compound; space group; case; functional; remark; result
HfNi4P2; P4_2/mnm; Mn at infinite dilution; r2SCAN meta-GGA; it replaces Hf; "heat of solution at saturation 0.35 eV; change of volume -1.2 Å³ per solute atom; solute moment 4.1 μB"
GeV2S4; Pm; -; r²SCAN+rVV10; -; energy of formation -0.9 eV/atom
NH4Y(C2O4)(SO4)·H2O; P2_1/c; hydrogen monovacancy; HSE06 hybrid DFT; -; "transition level above valence band (+1/0) 1.83 eV; transition level below conduction band (+1/0) 3.39 eV; transition level above valence band (0/-1) 2.44 eV; transition level below conduction band (0/-1) 2.79 eV"
BaCdZnAs2; P4/nmm; -; HSE06+D3; -; energy of formation -0.8 eV/atom